C15 Co2Ta (Fd-3m)
functional: r2SCAN
modulus of the Ta atomic spin moment with SO coupling: 0.21 μB
modulus of the Co atomic spin moment with SO coupling: 1.51 μB
total spin moment (SOC included): 3.09 μB per formula unit

Ba2CdPaS5 (Cmc21)
functional: r2SCAN+rVV10
modulus of the Pa atomic spin moment with SO coupling: 0.83 μB